DFT-PBEsol run on Ga2Al2N3P (space group Cmm2) finished: cell volume V = 207.3 Å³, number of atoms in the cell = 16
rVV10 run on HPbSeCl (space group C2/m) finished: unit cell volume (16 atoms) = 400.8 Å³, volume per atom = 25.05 Å³
r2SCAN+rVV10 run on Pt3S2 (space group Pmmm) finished: unit-cell volume (Z = 16) = 1415 Å³
DFT-PBEsol run on Ca3AsFBr2 (space group P4/mmm) finished: unit cell volume (7 atoms) = 185.9 Å³, volume per atom = 26.56 Å³